Calculated properties

- ScHfGa2 (space group P4/mmm): DFT-r2SCAN R at λ = 450 nm 47 %, R at λ = 550 nm 50 %, R at λ = 633 nm 48 %, R at λ = 650 nm 48 %
- tetragonal CaRuSn4 (space group I4/mcm): DFT-r2SCAN R at λ = 450 nm 44 %, R at λ = 550 nm 44 %, R at λ = 633 nm 54 %, R at λ = 650 nm 55 %
- monoclinic PdPt3Y4 (space group Pm): DFT-r2SCAN R at λ = 450 nm 47 %, R at λ = 550 nm 44 %, R at λ = 633 nm 44 %, R at λ = 650 nm 45 %
- orthorhombic AuNi2Ti (space group Pmmn): DFT-r2SCAN R at λ = 450 nm 63 %, R at λ = 550 nm 56 %, R at λ = 633 nm 58 %, R at λ = 650 nm 57 %
- cubic LuNi4Sn (space group F-43m): DFT-r2SCAN R at λ = 450 nm 52 %, R at λ = 550 nm 52 %, R at λ = 633 nm 49 %, R at λ = 650 nm 48 %
- Ni5B2 (space group C2/c): DFT-r2SCAN R at λ = 450 nm 45 %, R at λ = 550 nm 54 %, R at λ = 633 nm 61 %, R at λ = 650 nm 62 %
- tetragonal AuCIrSr2 (space group P4/mmm): DFT-r2SCAN R at λ = 450 nm 40 %, R at λ = 550 nm 48 %, R at λ = 633 nm 49 %, R at λ = 650 nm 47 %
- tetragonal SeTe3 (space group P4/mmm): r2SCAN+rVV10 R at λ = 450 nm 97 %, R at λ = 550 nm 97 %, R at λ = 633 nm 97 %, R at λ = 650 nm 97 %
- hexagonal AlMg3Rh2Y3 (space group P-62m): DFT-r2SCAN R at λ = 450 nm 61 %, R at λ = 550 nm 59 %, R at λ = 633 nm 60 %, R at λ = 650 nm 60 %
- tetragonal AgAu2La3 (space group P4/mmm): DFT-r2SCAN R at λ = 450 nm 48 %, R at λ = 550 nm 66 %, R at λ = 633 nm 55 %, R at λ = 650 nm 54 %
- tetragonal Rh5Sc2Si2Ti (space group P4/mbm): DFT-r2SCAN R at λ = 450 nm 51 %, R at λ = 550 nm 48 %, R at λ = 633 nm 48 %, R at λ = 650 nm 49 %
- tetragonal Pt2TaZn (space group P4/mmm): DFT-r2SCAN R at λ = 450 nm 54 %, R at λ = 550 nm 56 %, R at λ = 633 nm 57 %, R at λ = 650 nm 58 %
- Y2IrGa (space group P21/m): DFT-r2SCAN R at λ = 450 nm 46 %, R at λ = 550 nm 50 %, R at λ = 633 nm 54 %, R at λ = 650 nm 54 %
- monoclinic Al3Ba2Cu2 (space group C2/m): DFT-r2SCAN R at λ = 450 nm 53 %, R at λ = 550 nm 52 %, R at λ = 633 nm 51 %, R at λ = 650 nm 51 %
- orthorhombic Au2Pd2Sn (space group Imma): DFT-r2SCAN R at λ = 450 nm 49 %, R at λ = 550 nm 55 %, R at λ = 633 nm 59 %, R at λ = 650 nm 60 %
- orthorhombic As2La3Te (space group Immm): r2SCAN+rVV10 R at λ = 450 nm 30 %, R at λ = 550 nm 32 %, R at λ = 633 nm 31 %, R at λ = 650 nm 30 %
- cubic Ca2SnZn (space group Fm-3m): DFT-r2SCAN R at λ = 450 nm 54 %, R at λ = 550 nm 55 %, R at λ = 633 nm 55 %, R at λ = 650 nm 55 %
- Pd5AgTe (space group P4/mmm): DFT-r2SCAN R at λ = 450 nm 58 %, R at λ = 550 nm 60 %, R at λ = 633 nm 61 %, R at λ = 650 nm 61 %
- cubic PdS2: DFT-r2SCAN R at λ = 450 nm 35 %, R at λ = 550 nm 31 %, R at λ = 633 nm 17 %, R at λ = 650 nm 13 %
- tetragonal FePdTa2 (space group P4/mmm): DFT-r2SCAN R at λ = 450 nm 53 %, R at λ = 550 nm 54 %, R at λ = 633 nm 60 %, R at λ = 650 nm 61 %
- La8Zn2Al (space group C2/m): DFT-r2SCAN R at λ = 450 nm 67 %, R at λ = 550 nm 67 %, R at λ = 633 nm 67 %, R at λ = 650 nm 67 %
- Sc4Pt3 (space group R-3m): DFT-r2SCAN R at λ = 450 nm 27 %, R at λ = 550 nm 48 %, R at λ = 633 nm 58 %, R at λ = 650 nm 59 %
- tetragonal MoV3W4 (space group P4/mmm): DFT-r2SCAN R at λ = 450 nm 55 %, R at λ = 550 nm 56 %, R at λ = 633 nm 58 %, R at λ = 650 nm 59 %
- monoclinic MoRh4W (space group C2/m): DFT-r2SCAN R at λ = 450 nm 69 %, R at λ = 550 nm 63 %, R at λ = 633 nm 67 %, R at λ = 650 nm 67 %
- tetragonal InRu5Ta4 (space group P4/mmm): DFT-r2SCAN R at λ = 450 nm 53 %, R at λ = 550 nm 52 %, R at λ = 633 nm 48 %, R at λ = 650 nm 48 %
- orthorhombic Au3GeLa2 (space group Fmmm): DFT-r2SCAN R at λ = 450 nm 41 %, R at λ = 550 nm 48 %, R at λ = 633 nm 51 %, R at λ = 650 nm 51 %
- tetragonal Ca4Pd5Y (space group P4/mmm): DFT-r2SCAN R at λ = 450 nm 45 %, R at λ = 550 nm 64 %, R at λ = 633 nm 71 %, R at λ = 650 nm 72 %
- cubic FeMnRuV (space group F-43m): DFT-r2SCAN R at λ = 450 nm 64 %, R at λ = 550 nm 64 %, R at λ = 633 nm 62 %, R at λ = 650 nm 62 %
- TiCu9 (space group C2/m): DFT-r2SCAN R at λ = 450 nm 64 %, R at λ = 550 nm 67 %, R at λ = 633 nm 64 %, R at λ = 650 nm 64 %
- cubic Co8RhS8 (space group Fm-3m): DFT-r2SCAN R at λ = 450 nm 61 %, R at λ = 550 nm 58 %, R at λ = 633 nm 55 %, R at λ = 650 nm 54 %
- monoclinic P2S3SiY6 (space group C2/m): DFT-r2SCAN R at λ = 450 nm 27 %, R at λ = 550 nm 26 %, R at λ = 633 nm 28 %, R at λ = 650 nm 28 %
- orthorhombic AsPdZr (space group Pmmn): DFT-r2SCAN R at λ = 450 nm 45 %, R at λ = 550 nm 47 %, R at λ = 633 nm 48 %, R at λ = 650 nm 48 %